Calculated properties

Mn2NiAu (P4/mmm) by PET-OMat-S (machine-learned potential) -> cell volume V (4 atoms) 57.02 Å³
BeZnSe2 (I-42d) by PET-MAD-S 1.6 (machine-learned potential) -> cell volume V (Z = 4) 315.8 Å³
RbAs4O6Br (R3m) by r2SCAN+rVV10 -> cell volume V (hexagonal axes) 700.9 Å³, number of formula units Z 3
ε-Ti<sub>2</sub>N (No. 136) by r²SCAN -> cell volume V 74.10 Å³, number of atoms in the cell 6
NiB (No. 194) by GGA-PBE -> cell volume V 34.36 Å³, number of formula units Z 2, volume per atom 8.590 Å³
Ta5AuS (F-43m) by r²SCAN -> cell volume V 1977 Å³, number of formula units Z 16
Mg3Cd2HgTe6 (Cm) by HSE -> cell volume V (24 atoms) 828.7 Å³
CH<sub>7</sub>P<sub>7</sub>O<sub>4</sub> (No. 7) by rVV10 -> cell volume V 558.4 Å³, number of atoms in the cell 38, volume per atom 14.69 Å³
Pd2Ir3Te9 (Cmcm) by r²SCAN -> cell volume V (56 atoms) 1381 Å³
TaCl<sub>4</sub> (No. 12) by vdW-DF-cx -> cell volume V 499.4 Å³, number of formula units Z 4
Cs2CaMgF6 (Fm-3m) by r2SCAN+D3(BJ) -> cell volume V (Z = 4) 645.2 Å³, volume per atom 16.13 Å³
GaCu<sub>2</sub>Si (No. 123) by r²SCAN -> cell volume V (Z = 1) 52.30 Å³, volume per atom 13.07 Å³
Al<sub>3</sub>PtNiRu (No. 12) by r²SCAN -> cell volume V (24 atoms) 314.7 Å³, volume per atom 13.11 Å³
IrAsTe (Pca21) by r²SCAN -> cell volume V (Z = 4) 238.9 Å³
rock-salt HfC (No. 225) by WC -> cell volume V (Z = 4) 98.51 Å³, volume per atom 12.31 Å³
MgZnSc4O8 (R3m) by PET-MAD-S 1.6 (machine-learned potential) -> cell volume V (hexagonal axes, 42 atoms) 494.8 Å³
PdIr<sub>3</sub>GeSi<sub>3</sub> (No. 6) by PET-OMat-S (machine-learned potential) -> cell volume V 120.6 Å³, number of atoms in the cell 8
Ru<sub>7</sub>Nb<sub>5</sub>AlTi (No. 38) by PET-OMAD-S (machine-learned potential) -> cell volume V (28 atoms) 419.7 Å³
BiCaNaSeS<sub>2</sub> (No. 44) by r2SCAN+rVV10 -> cell volume V 288.6 Å³, number of atoms in the cell 12, volume per atom 24.05 Å³
AlB2-type TaB2 (P6/mmm) by r²SCAN -> cell volume V 27.34 Å³, number of formula units Z 1
ZnF<sub>2</sub> (No. 225) by r²SCAN -> cell volume V 123.9 Å³, number of formula units Z 4
Ba4MnTa3O12 (Im-3m) by r2SCAN+U -> cell volume V (Z = 2) 558.0 Å³
NiCuAl (I4mm) by GGA-PBEsol -> cell volume V 70.16 Å³, number of atoms in the cell 6
InHg<sub>2</sub>RbS<sub>4</sub> (No. 23) by r2SCAN+rVV10 -> cell volume V (16 atoms) 444.8 Å³
Ca2MgPd2 (C2/m) by r2SCAN+D3(BJ) -> cell volume V (Z = 2) 221.1 Å³
monoclinic Ni<sub>3</sub>Ta by r²SCAN -> cell volume V 191.5 Å³, number of atoms in the cell 16, volume per atom 11.97 Å³
ZnCsP (No. 129) by r2SCAN+rVV10 -> cell volume V 154.7 Å³, number of formula units Z 2
VZnBiSrO<sub>6</sub> (No. 62) by r²SCAN -> cell volume V 599.6 Å³, number of formula units Z 4, volume per atom 14.99 Å³
Sn<sub>2</sub>Bi<sub>2</sub>O<sub>7</sub> (No. 122) by SCAN -> cell volume V (Z = 4) 611.2 Å³, volume per atom 13.89 Å³
Pd3Sn2S2 (I213) by r²SCAN -> cell volume V 556.4 Å³, number of atoms in the cell 28
BiTl<sub>2</sub>SbTe<sub>4</sub> (No. 166) by rev-vdW-DF2 -> cell volume V (hexagonal axes) 829.4 Å³, number of formula units Z 3, volume per atom 34.56 Å³
PbFCl-type CaHCl (No. 129) by r²SCAN -> cell volume V (Z = 2) 100.1 Å³, volume per atom 16.69 Å³